With r2SCAN meta-GGA, we obtain for BGe2LaRu2 [#123] a volume-normalized absorption cross section of a small nanosphere in water (400–700 nm) of 13 μm²/μm³ and a volume-normalized absorption cross section of a small nanosphere in water (700–1350 nm) of 7.4 μm²/μm³.

Calculations on TlSrNbS4 [P21/m] with r2SCAN+rVV10 yield a distance between the nearest niobium and sulfur atoms of 2.27 angstrom, a distance between the nearest strontium and sulfur atoms of 3.01 angstrom and a distance between the nearest thallium and sulfur atoms of 3.24 angstrom.